DFT results

Compound; Symmetry; Functional; VB1–VB2 splitting [eV]
K2Zr(AsO4)2; P-3, No. 147; DFT (r2SCAN); 0.00
AgAuS4; P2/c, No. 13; DFT (r2SCAN); 0.00
PSe3Cl; P2_1, No. 4; r2SCAN+rVV10; 0.00
Pb2Zr3S8; C2/m, No. 12; r2SCAN+rVV10; 0.41
FrNa2NbS4; I-42m, No. 121; r2SCAN+rVV10; 0.00
C9H14AgN3O5; P-1, No. 2; r2SCAN+rVV10; 0.40
BaInP; P3m1, No. 156; r2SCAN+rVV10; 1.56
Ag2AuNpO6; C2/m, No. 12; DFT (r2SCAN); 0.39